First-principles data

Within DFT (r2SCAN), AgRhIO6 (P-31c) is found to have a total magnetic moment of 1.00 μB per formula unit.
Mn3Al2Si3O12 (Ia-3d) was studied in r2SCAN+U (remark: in its own antiferromagnetic order), where its total magnetic moment per formula unit equals 0.00 μB.
Within DFT (r2SCAN), VCr5Si2 (P-4m2) is found to have a magnetic moment per formula unit of 0.00 μB.
CaIrRhO6 (P312) was studied in DFT (r2SCAN) (remark: another spin order may be lower), where its net moment equals 2.09 μB/formula unit.
AlSi7C7N (Pmn2_1) was studied in r2SCAN+rVV10, where its total magnetic moment per formula unit equals 0.00 μB.
Within DFT (r2SCAN), Ta4Mn5CoAl2 (Amm2) is found to have a total spin moment of 3.08 μB/formula unit.
FeScF6 (R-3) was studied in DFT (PBEsol) (remark: other calculations of this phase find no net moment), where its magnetic moment equals 5.00 μB/formula unit.
Within hybrid DFT (HSE06), LaMoO4 (C2/c) is found to have a magnetic moment per formula unit of 0.00 μB.